DFT results

PET-OMat-S (machine-learned potential) run on Lu2CoNi3 [R-3m] finished: volume of the unit cell (hexagonal axes, 18 atoms) = 261.8 Å³
r2SCAN run on Ba2SnMo2N4 [P-1, No. 2] finished: volume of the unit cell = 1498 Å³, number of formula units Z = 8
PET-OMat-S+D3(BJ) (machine-learned potential) run on Zn8S3Se5 [R3m, No. 160] finished: volume of the unit cell (hexagonal axes) = 1029 Å³, number of formula units Z = 3
HSE06 run on PbSnSSe [Cm, No. 8] finished: volume of the unit cell = 442.0 Å³, number of formula units Z = 4
Hartree-Fock run on Hg5Se4Te [R3m] finished: volume of the unit cell (hexagonal axes) = 979.6 Å³, number of atoms in the cell = 30
PET-OMAD-S (machine-learned potential) run on V3WTi2C6 [P-3m1, No. 164] finished: volume of the unit cell = 112.3 Å³, number of formula units Z = 1, volume per atom = 9.356 Å³
SevenNet-l3i5 (machine-learned potential) run on Zn2Ge2PAs3 [C2, No. 5] finished: volume of the unit cell = 727.3 Å³, number of formula units Z = 4
PBE run on MnCoPd3Ni3 [Pmm2, No. 25] finished: volume of the unit cell = 104.4 Å³, number of formula units Z = 1, volume per atom = 13.05 Å³